Calculated properties

crystal & space group & theory & result & experiment \\
\hline
SrAu4Zn2Al & R-3m, #166 & DFT (r2SCAN) & energy above the convex hull 92 meV per atom; cohesive energy 3.19 eV/atom; DOS at the Fermi level 0.35 per eV per atom; bare linear specific-heat coefficient γb 6.56 mJ/(mol K²); volumetric mass density 10.93 g/cm³; heat of formation with spin-orbit effects included -0.450 eV/atom & - \\
Nb2V3Cr & R-3m, #166 & DFT (r2SCAN) & energy above the convex hull 0.0 meV per atom; cohesive energy 5.11 eV/atom; DOS at the Fermi level 0.63 per eV per atom; bare linear specific-heat coefficient γb 8.94 mJ/(mol K²); volumetric mass density 7.32 g/cm³ & - \\
Sr2Ir3PdSb4 & P-4m2, #115 & DFT (r2SCAN) & energy above the convex hull 17 meV per atom; cohesive energy 4.58 eV/atom; DOS at the Fermi level 0.49 per eV per atom; bare linear specific-heat coefficient γb 11.4 mJ/(mol K²); volumetric mass density 9.94 g/cm³; heat of formation with spin-orbit effects included -0.641 eV/atom & - \\
Ta3VB8 & P6/mmm & DFT (r2SCAN) & energy above the convex hull 53 meV per atom; cohesive energy 7.21 eV/atom; DOS at the Fermi level 0.34 per eV per atom; bare linear specific-heat coefficient γb 9.7 mJ/(mol K²); volumetric mass density 10.72 g/cm³; heat of formation with spin-orbit effects included -0.697 eV/atom & - \\
alpha-SnO & P4/nmm & r2SCAN+rVV10 & energy above the convex hull 39 meV per atom; cohesive energy 4.58 eV/atom; DOS at the Fermi level 0.019 per eV per atom; bare linear specific-heat coefficient γb 0.08 mJ/(mol K²); volumetric mass density 6.52 g/cm³; heat of formation with spin-orbit effects included -1.414 eV/atom & cohesive energy 837.1 kJ/mol, or 4.338 eV per atom (standard enthalpy of atomisation at 298 K), density 6.45 g/cm³ (tetragonal, 298 K), formation enthalpy -280.7 kJ/mol (298 K) \\
Cu2ZnAlS4 & I-42m & DFT (r2SCAN) & energy above the convex hull 17 meV per atom; cohesive energy 3.87 eV/atom; DOS at the Fermi level 0.52 per eV per atom; bare linear specific-heat coefficient γb 9.84 mJ/(mol K²); volumetric mass density 3.91 g/cm³ & - \\
Sc4MgCo & F-43m, #216 & DFT (r2SCAN) & energy above the convex hull 78 meV per atom; cohesive energy 3.83 eV/atom; DOS at the Fermi level 1.09 per eV per atom; bare linear specific-heat coefficient γb 15.42 mJ/(mol K²); volumetric mass density 3.42 g/cm³ & - \\
Ca3Pd4As4 & Immm, #71 & DFT (r2SCAN) & energy above the convex hull 20 meV per atom; cohesive energy 4.05 eV/atom; DOS at the Fermi level 0.44 per eV per atom; bare linear specific-heat coefficient γb 11.4 mJ/(mol K²); volumetric mass density 6.34 g/cm³ & - \\
Sc4As3Se & Cmmm & DFT (r2SCAN) & energy above the convex hull 1 meV per atom; cohesive energy 5.10 eV/atom; DOS at the Fermi level 0.24 per eV per atom; bare linear specific-heat coefficient γb 4.48 mJ/(mol K²); volumetric mass density 4.91 g/cm³ & - \\
Y3Ru4Si12 & Cmce & DFT (r2SCAN) & energy above the convex hull 6 meV per atom; cohesive energy 5.59 eV/atom; DOS at the Fermi level 0.20 per eV per atom; bare linear specific-heat coefficient γb 9.1 mJ/(mol K²); volumetric mass density 5.52 g/cm³ & - \\
Ca2Pt2Ag & Immm, #71 & DFT (r2SCAN) & energy above the convex hull 0.0 meV per atom; cohesive energy 4.50 eV/atom; DOS at the Fermi level 0.31 per eV per atom; bare linear specific-heat coefficient γb 3.65 mJ/(mol K²); volumetric mass density 8.90 g/cm³; heat of formation with spin-orbit effects included -0.787 eV/atom & - \\
ZrAgB & Cmcm & DFT (r2SCAN) & energy above the convex hull 26 meV per atom; cohesive energy 5.46 eV/atom; DOS at the Fermi level 0.30 per eV per atom; bare linear specific-heat coefficient γb 2.10 mJ/(mol K²); volumetric mass density 8.04 g/cm³ & - \\
Mg3Fe3O8 & R-3m & r2SCAN+U & energy above the convex hull 52 meV per atom; DOS at the Fermi level 0.18 per eV per atom; bare linear specific-heat coefficient γb 5.7 mJ/(mol K²); volumetric mass density 4.19 g/cm³ & - \\
U2SeS & R-3m & DFT (r2SCAN) & energy above the convex hull 4 meV per atom; cohesive energy 5.70 eV/atom; DOS at the Fermi level 0.57 per eV per atom; bare linear specific-heat coefficient γb 5.36 mJ/(mol K²); volumetric mass density 10.29 g/cm³; heat of formation with spin-orbit effects included -1.570 eV/atom & - \\
Rb2LaF6 & P-62m & DFT (r2SCAN) & energy above the convex hull 68 meV per atom; cohesive energy 4.47 eV/atom; DOS at the Fermi level 1.03 per eV per atom; bare linear specific-heat coefficient γb 21.87 mJ/(mol K²); volumetric mass density 4.38 g/cm³ & - \\
Fe5Ga3Sn2 & Cmcm & DFT (r2SCAN) & energy above the convex hull 130 meV per atom; cohesive energy 3.80 eV/atom; DOS at the Fermi level 0.49 per eV per atom; bare linear specific-heat coefficient γb 11.5 mJ/(mol K²); volumetric mass density 7.87 g/cm³; heat of formation with spin-orbit effects included 0.034 eV/atom & - \\